Simulation summary

Formula	Space group	System	Method	Result
Al2 Pb1 S4	Cccm	absolute temperature 300 K	r²SCAN	phononic part of the thermal conductivity 1.2 W/m·K; monoisotopic lattice thermal conductivity 1.3 W/m·K; κ_lat (grain size 100 nm) 1.2 W/m·K; thermal diffusivity due to phonons 0.81 mm²/s; volumetric heat capacity at constant volume 1.54 MJ/(m³ K); heat-capacity-weighted anharmonic linewidth (% of frequency) 5.6
Cu2 Ge1 S3 Te1 Zn1	Cm	absolute temperature 300 K	r²SCAN	phononic part of the thermal conductivity 6.4 W/m·K; monoisotopic lattice thermal conductivity 6.5 W/m·K; κ_lat (grain size 100 nm) 2.9 W/m·K; thermal diffusivity due to phonons 3.4 mm²/s; volumetric heat capacity at constant volume 1.87 MJ/(m³ K); heat-capacity-weighted anharmonic linewidth (% of frequency) 2.7
orthorhombic perovskite CaIrO3	-	absolute temperature 300 K	r²SCAN	a-axis lattice thermal conductivity 9.4 W/m·K; κL along b 8.5 W/m·K; κph ∥ c 7.5 W/m·K
Ga1 Mo1 O4	I4_1md	absolute temperature 300 K	r2SCAN+U	phononic part of the thermal conductivity 12 W/m·K; monoisotopic lattice thermal conductivity 12 W/m·K; κ_lat (grain size 100 nm) 7.6 W/m·K; thermal diffusivity due to phonons 4.2 mm²/s; volumetric heat capacity at constant volume 2.87 MJ/(m³ K); heat-capacity-weighted anharmonic linewidth (% of frequency) 1.7